Simulation summary

Cu₂B₂S₃ (#63)
functional: r²SCAN
unit cell volume: 378.8 Å³
number of formula units Z: 4